According to PET-OMat-S (machine-learned potential), GePb (space group I4̄m2) has a cell volume of 105.2 Å³, a number of atoms in the cell of 4 and a volume per atom of 26.29 Å³.